Within r²SCAN, Y4NiGa3 (Pmm2) is found to have a magnetic moment at the Ni site of 0.11 μB.
Within r²SCAN, LaBSe₃ (#33) is found to have an E_above_hull of 39 meV per atom, a crystal binding energy relative to isolated atoms of 4.81 eV/atom and a theoretical density of 5.28 g/cm^3.
Mo5Si2 (P-1) was studied in r²SCAN, where its E_form equals -0.29 eV/atom.
Sc at the Ca position (18-fold site) in Ca₃Au₉Sn₂ (#12) (1 out of 6) was studied in HISS, where its density of states N(E) averaged over approximately EF ± 0.4 eV equals 0.325 states/eV per atom.